First-principles data

Task: estimate the r2SCAN meta-GGA result for In$_{8}$Sn [I4/mmm].
Answer: width of the energy range where the principal components of Re ε differ in sign 0.00 eV and mean ε2 over 800–2500 nm (interband only, no Drude term) 49

Q: What does r2SCAN meta-GGA give for Au4Ga4Sn3 [Immm]?
A: The width of the energy range where the principal components of Re ε differ in sign is 0.00 eV and the mean ε2 over 800–2500 nm (interband only, no Drude term) is 73.

Q: What does r2SCAN meta-GGA give for YAgIn [Pnma]?
A: The width of the energy range where the principal components of Re ε differ in sign is 0.00 eV and the mean ε2 over 800–2500 nm (interband only, no Drude term) is 32.

Q: What does r2SCAN meta-GGA give for Sr$_{2}$Pd$_{3}$PtSb$_{4}$ [P$\bar{4}$m2]?
A: The width of the energy range where the principal components of Re ε differ in sign is 0.00 eV and the mean ε2 over 800–2500 nm (interband only, no Drude term) is 37.

Q: What does r2SCAN+rVV10 give for La$_{4}$SbAsSe$_{2}$ [P2/m]?
A: The width of the energy range where the principal components of Re ε differ in sign is 0.00 eV and the mean ε2 over 800–2500 nm (interband only, no Drude term) is 2.0.

Task: estimate the r2SCAN meta-GGA result for K$_{3}$Y$_{2}$HfS$_{6}$ [C2/m].
Answer: width of the energy range where the principal components of Re ε differ in sign 0.40 eV and mean ε2 over 800–2500 nm (interband only, no Drude term) 0.22

Task: estimate the r2SCAN meta-GGA result for Ca$_{2}$RhCuGa [Imm2].
Answer: width of the energy range where the principal components of Re ε differ in sign 0.00 eV and mean ε2 over 800–2500 nm (interband only, no Drude term) 29

Q: What does r2SCAN meta-GGA give for Nb$_{4}$CuC$_{2}$S [P$\bar{6}$m2]?
A: The width of the energy range where the principal components of Re ε differ in sign is 0.00 eV and the mean ε2 over 800–2500 nm (interband only, no Drude term) is 58.

Task: estimate the r2SCAN meta-GGA result for Sc$_{4}$MgRhCu$_{2}$ [R$\bar{3}$m].
Answer: width of the energy range where the principal components of Re ε differ in sign 0.00 eV and mean ε2 over 800–2500 nm (interband only, no Drude term) 27

Q: What does r2SCAN meta-GGA give for Ag$_{2}$SbTe [Amm2]?
A: The width of the energy range where the principal components of Re ε differ in sign is 0.00 eV and the mean ε2 over 800–2500 nm (interband only, no Drude term) is 26.

Q: What does r2SCAN meta-GGA give for Sr$_{2}$Pt$_{4}$AgSn$_{3}$ [P$\bar{4}$m2]?
A: The width of the energy range where the principal components of Re ε differ in sign is 0.00 eV and the mean ε2 over 800–2500 nm (interband only, no Drude term) is 31.